First-principles data

C₄Cr₃Tc₂ (R3m) by a learned potential, quasi-harmonic to first order, on a structure that the potential relaxed and DFT didn't => axial thermal expansivity (1/c)(dc/dT) at 300 K from an ML potential 4.4 ppm/°C